First-principles data

formula, method, remark, result
hexagonal AlN(10-10) with a cubic ScSb(100) overlayer, r2SCAN+rVV10, this method failed a lab check: work of separation, interfacial work of separation 1.45 J/m2
trigonal MgI2(0001) with a tetragonal TiAl3(101) overlayer, r2SCAN+rVV10, this method failed a lab check: work of separation, interfacial work of separation 0.23 J/m2
hexagonal CdS(10-10) with a CrB-type NiB(010) overlayer, r2SCAN+rVV10, this method failed a lab check: work of separation, interfacial work of separation 0.966 J/m2
GaSe(0001) (P6_3/mmc) with a cubic LaRh2(111) overlayer, r2SCAN+rVV10, this method failed a lab check: work of separation, interfacial work of separation 1.01 J/m2
cubic Fe(100) with a B1 HoAs(100) overlayer, r2SCAN+rVV10, -, interfacial work of separation 2.30 J/m2; smallest cross-interface atomic separation 2.63 Å; contact potential difference V_CPD 0.20 eV
I-42m Cu2ZnGeSe4(001) on P4/nmm LaCuOS(001), r2SCAN+rVV10, -, interfacial work of separation 1.41 J/m2; smallest cross-interface atomic separation 2.22 Å; potential step due to the interface dipole 0.23 eV
trigonal BaZnO2(10-10) with an orthorhombic PtSi(011) overlayer, r2SCAN+rVV10, this method failed a lab check: work of separation, interfacial work of separation 2.58 J/m2
Pnnm InS(101) on P63/mmc MoTe2(0001), r2SCAN+rVV10, -, interfacial work of separation 0.404 J/m2; smallest cross-interface atomic separation 3.37 Å; potential step due to the interface dipole 0.309 eV
rhombohedral RbErS2(0001) with an anosovite-type Ta3N5(001) overlayer, r2SCAN+rVV10, -, interfacial work of separation 0.25 J/m2; smallest cross-interface atomic separation 2.94 Å; potential step due to the interface dipole 1.34 eV
"Im-3m Nb(100) on Pm-3m YPd3(100), fit 3", r2SCAN+rVV10, -, interfacial work of separation 4.49 J/m2; smallest cross-interface atomic separation 2.53 Å; contact potential difference V_CPD -0.915 eV
Fm-3m Co2MnSi(111) on Fm-3m PtIn2(111), r2SCAN+rVV10, -, interfacial work of separation 2.74 J/m2; smallest cross-interface atomic separation 2.49 Å; contact potential difference V_CPD -0.405 eV
P63/mmc Mg(0001) on P63/mmc Ti3Al(0001), r2SCAN+rVV10, -, interfacial work of separation 2.41 J/m2; smallest cross-interface atomic separation 2.66 Å; contact potential difference V_CPD -0.475 eV
cubic PbSe(110) with a tetragonal Ta5Si3(110) overlayer, r2SCAN+rVV10, this method failed a lab check: work of separation, interfacial work of separation 2.27 J/m2
trigonal Sb2Te(0001) with a hexagonal YB2(11-20) overlayer, r2SCAN+rVV10, -, interfacial work of separation 1.31 J/m2; smallest cross-interface atomic separation 2.23 Å; contact potential difference V_CPD -1.19 eV
I-42d MgGeP2(110) on F-43m AlP(110), r2SCAN+rVV10, -, interfacial work of separation 2.01 J/m2; min. cross-interface atomic distance 2.33 Å; interface dipole barrier -0.32 eV
hexagonal Ru(10-10) with an orthorhombic MoP2(010) overlayer, r2SCAN+rVV10, -, interfacial work of separation 3.76 J/m2; smallest cross-interface atomic separation 2.19 Å; contact potential difference V_CPD 0.00503 eV